Simulation summary

formula & symmetry & system & functional & remark & result \\
\hline
Ca2Cu3ZnGa4 & #115 & neutral zinc-on-gallium antisite (site 1 of 3), supercell of 30 atoms & HSE12s & - & density of states within about 0.4 eV of the Fermi level 0.341 states/eV per atom \\
tin(IV) iodate & #2 & oxygen self-interstitial, Δμ from equilibrium with the host's decomposition products & r2SCAN+rVV10 with HSE06 band edges & - & formation energy with Fermi level in mid gap 1.72 eV \\
YPd3P & #107 & - & hybrid DFT (HSE06) & without LO-TO splitting & highest zone-center phonon frequency 401 cm-1 \\
Pd2PtAg2Au2 & #12 & - & DFT (r2SCAN) & - & mean Bader charge (Pd) 0.01 e; mean Bader charge (Pt) -0.26 e; mean Bader charge (Ag) 0.25 e; mean Bader charge (Au) -0.13 e \\
Pb3Sn2SeTe4 & #166 & (11-20) biaxial strain, ε = +1.6% & DFT (PBEsol) & - & lowest optical phonon at the zone centre (negative if imaginary) 12.69 cm⁻¹ \\
TaNb2Al2 & #127 & - & DFT (r2SCAN) & - & elastic constant (C11) 320 GPa; elastic constant (C12) 101 GPa; elastic constant (C13) 112 GPa; elastic constant (C33) 273 GPa; elastic constant (C44) 132 GPa; elastic constant (C66) 114 GPa \\
NbNi9Si2 & P4/mmm & Sb substituting for Si, 1 in 8 & optB86b-vdW & - & density of states within about 0.4 eV of the Fermi level 0.564 states/eV per atom \\
ZrCu6Al & P4/mmm & - & DFT (r2SCAN) & - & bulk modulus 140 GPa \\